DFT results

With DFT (PBE), we obtain for V₂TaMoO₈ (Cm) a cell volume of 306.3 Å³, a number of formula units Z of 2 and a volume per atom of 12.76 Å³. With r2SCAN+rVV10, we obtain for NiSe₂Cl (C2/m) a cell volume of 319.0 Å³ and a number of atoms in the cell of 16.